With r2SCAN, we obtain for ZnPdLu [P-62m] a total magnetic moment per atom of 0.00 μB per atom.

With r2SCAN+rVV10, we obtain for TaLi2N2 [P-3m1] a ΔEf of -1.04 eV per atom.